| Compound | Space group | System | Method | Remark | Result |
|---|---|---|---|---|---|
| Y2Se3 | C2/m | electrons | HSE06 + spin-orbit coupling | - | Seebeck coefficient at 300 K (doping 1e+18 per cm³) -473 μV/K; Seebeck coefficient at 300 K (doping 1e+19 per cm³) -283 μV/K; Seebeck coefficient at 300 K (doping 1e+20 per cm³) -123 μV/K; Seebeck coefficient at 300 K (doping 1e+21 per cm³) -25 μV/K |
| CuAuSe₄ | P2₁/m, monoclinic | (100)-oriented surface, outermost layer Cu, subsurface Se, from the bulk band edges | r2SCAN | - | surface electron affinity 4.5 eV |
| GaZrTe | P4/nmm, tetragonal | - | HSE06 | - | calculated band gap with spin-orbit coupling 0.00 eV |
| FrK₅Br₆ | C2/m, monoclinic | - | r²SCAN + spin-orbit coupling | - | valence spin splitting 0.00 meV; valence spin splitting coefficient α 0.00 eV Å; conduction spin splitting 0.00 meV; conduction spin splitting coefficient α 0.00 eV Å |
| BaCuBi | P-6m2 | - | r²SCAN+rVV10 | - | reflectance (450 nm) 35 %; reflectance (550 nm) 43 %; reflectance (633 nm) 55 %; reflectance (650 nm) 55 % |
| Mg₂Sn₂As₃P | C2, monoclinic | negative charge carriers (e⁻) | HSE06 + spin-orbit coupling | - | highest power factor over relaxation time (with a coefficient of at least 100 microvolt per K, 300 K) 1.3 ×10¹⁰ W/(m K² s); highest power factor over relaxation time (with a coefficient of at least 100 microvolt per K, 600 K) 3.6 ×10¹⁰ W/(m K² s) |
| Mg₃Ti₄N₂ | P6₃/mmc, hexagonal | - | r2SCAN | - | bulk modulus 101 GPa |
| Mn₅CuAl₆ | Cmmm, orthorhombic | - | r2SCAN | - | magnetisation 0.20 T; spin polarisation at Fermi level -15 % |
| Sr₂RhO₄ (distrontium rhodate) | I4/mmm, tetragonal | - | HSE06 | - | calculated gap of one spin 0.96 eV |
| ScZrZn₆ | P-6m2, hexagonal | - | r2SCAN | - | formation energy -0.3 eV/atom |
| CsMnBr₃ (cesium manganese bromide) | P6₃/mmc, hexagonal | - | r²SCAN+U+rVV10 shifted to the HSE06 gap | - | refractive index at 589 nm (across c) 1.87; refractive index at 589 nm (along c) 1.89 |
| La₄CNF₂ | P2/m, monoclinic | - | r2SCAN | metallic, and in good metals electrons carry most of the heat | bulk over shear modulus 1.88; longitudinal sound speed 4.63 km/s; transverse sound speed 2.58 km/s; mean sound speed 2.88 km/s; Debye temperature 321 K; minimum lattice thermal conductivity 0.77 W/(m K) |